Computed values

| Compound | Symmetry | Method | Theoretical band gap [eV] |
|---|---|---|---|
| AsLaSe | Cmce | HSE06 | 0.0 |
| LiTl2SrBr5 | Cmc21 | r²SCAN+rVV10 | 3.4 |
| Br₅Cs₂Sb | I4mm | HSE06 | 3.3 |
| BaNi₂Sb₂ | I4/mmm | HSE06 | 0.0 |